Simulation summary

- HfLiNaF6 (space group P312): PET-OMat-S (machine-learned potential) lowest ω_opt(Γ) (< 0 if imaginary) 114.5 cm-1